Computed values

When N1 Si2 (P4$_{2}$/mnm, #136) is calculated with r²SCAN+SOC, the unit cell volume is 137.1 Å³, the number of atoms in the cell is 6 and the volume per atom is 22.85 Å³.

When Se1 Sn1 Te1 (P$\bar{3}$m1, #164) is calculated with rVV10, the volume of the unit cell (Z = 2) is 175.6 Å³.

We ran r²SCAN+rVV10 on O5 Pb1 Si1 Zr1 (C2/c, #15) and found that its unit-cell volume (Z = 4) is 435.8 Å³.

We ran GGA-PBEsol on In2 O6 Sn1 Zn1 (P$\bar{6}$m2, #187) and found that its unit cell volume (10 atoms) is 126.9 Å³.

When Ba1 O8 S2 Sr1 (P$\bar{3}$m1, #164) is calculated with SevenNet-0 (machine-learned potential), the cell volume is 210.2 Å³, the number of formula units Z is 1 and the volume per atom is 17.52 Å³.

We ran r²SCAN+rVV10 on Al31 Bi16 Co1 Sb16 (C2, #5) and found that its unit-cell volume (128 atoms) is 3884 Å³.

We ran GGA-PBE on Br1 Cl4 Cr2 Rb1 (P4/mmm, #123) and found that its unit cell volume is 589.4 Å³ and its number of formula units Z is 2.

We ran GGA-PBEsol on BeZnSe2 (R3m) and found that its unit-cell volume (hexagonal axes, Z = 3) is 234.9 Å³.